Computed values

[HSE06] NaCaAsO₄ (Cmcm): calculated lowest direct bandgap = 5.53 eV, calculated Eg (with SOC) = 5.53 eV
[HSE06] PdTcI6 (C2/m): calculated lowest direct bandgap = 1.07 eV
[HSE06] K2Co3V2O8(OH)2 (C2/m): calculated lowest direct bandgap = 3.94 eV
[HSE06] TbYCu2O4 (P-3m1) (remark: 4f levels left out): calculated lowest direct bandgap = 4.03 eV
[r2SCAN+U] BiZnFeO5 (P21/c): calculated lowest direct bandgap = 0.81 eV, calculated Eg (with SOC) = 0.66 eV
[r2SCAN] BaPaNbO6 (P-31c): calculated lowest direct bandgap = 3.85 eV, calculated Eg (with SOC) = 3.49 eV
[r2SCAN+rVV10] CuGa₂AsTe₂ (I4̄m2): calculated lowest direct bandgap = 0.41 eV, calculated Eg (with SOC) = 0.26 eV
[HSE06] Gd₂Ta₂O₇Cl₂ (C2/m): calculated lowest direct bandgap = 4.70 eV, calculated Eg (with SOC) = 4.60 eV